Calculated properties

Formula, Space group, Theory, Remark, Result
Cs4BeAs2, R-3m, SevenNet-0 (machine-learned potential), -, unit-cell volume (hexagonal axes) 919.8 Å³; number of formula units Z 3; volume per atom 43.80 Å³
Al2Ga2AsSb3, Pmm2, TPSS, -, unit cell volume (8 atoms) 223.8 Å³
FeSi-type RhGe, -, PET-OMAD-S (machine-learned potential), -, unit cell volume (8 atoms) 113.3 Å³
TiO2, P3221, PBEsol, -, cell volume V (Z = 3) 177.3 Å³; volume per atom 19.70 Å³
Ti5Cu3Ru2, P3m1, r²SCAN, -, unit cell volume 149.1 Å³; number of atoms in the cell 10
Ca2ScO3, Immm, r²SCAN, -, cell volume V 151.6 Å³; number of atoms in the cell 12
TaNbP4, Cm, WC, -, unit-cell volume 189.0 Å³; number of formula units Z 2
Nb4ZnSnC2, P-6m2, r²SCAN, -, conventional cell volume 121.6 Å³; number of atoms in the cell 8
MgCdGe2P3As, P1, r²SCAN, -, unit cell volume (8 atoms) 183.0 Å³
Na2Pt, P6_3/mmc, LDA, -, unit cell volume (6 atoms) 114.3 Å³
Sc2SrSnO6, R3, r²SCAN, -, cell volume V (hexagonal axes) 387.0 Å³; number of atoms in the cell 30; volume per atom 12.90 Å³
Ag4Br3Cl, Pm-3m, GFN1-xTB (tight binding), -, unit cell volume 195.0 Å³; number of formula units Z 1
HfSe2Br2, C2/m, BEEF-vdW, -, cell volume V 601.1 Å³; number of formula units Z 4; volume per atom 30.06 Å³
TiPtAl, P6_3/mmc, EAM (force field), -, volume of the unit cell (6 atoms) 99.11 Å³
Sb2Te3, R-3m, LDA, -, "conventional cell volume (hexagonal axes, 15 atoms) 470.2 Å³"
LaMn2AlGaC, P4mm, HSE06, doubtful, unit-cell volume (Z = 1) 100.6 Å³
BaSrHfTiO6, F-43m, LAK, -, volume of the unit cell 541.4 Å³; number of atoms in the cell 40
cubic Na3Bi, -, r2SCAN+rVV10, -, cell volume V (Z = 4) 432.8 Å³; volume per atom 27.05 Å³
K2NiF4-type Rb2ZnF4, I4/mmm, r²SCAN, -, volume of the conventional unit cell 233.4 Å³; number of atoms in the cell 14; volume per atom 16.67 Å³
AuAgF6, R-3, r²SCAN, -, "volume of the conventional unit cell (hexagonal axes, 24 atoms) 406.4 Å³"
PbMn3(CO3)4, R32, r2SCAN+U, -, "volume of the conventional unit cell (hexagonal axes, Z = 3) 689.4 Å³; volume per atom 11.49 Å³"
NaCeS2, R-3m, r²SCAN, -, "unit cell volume (hexagonal axes, Z = 3) 298.9 Å³; volume per atom 24.91 Å³"
Sc2SbP, P63/mmc, r²SCAN, -, conventional cell volume (8 atoms) 176.1 Å³
Ti2PdNiSi4, Pm, PET-OMat-S (machine-learned potential), -, volume of the unit cell (8 atoms) 114.2 Å³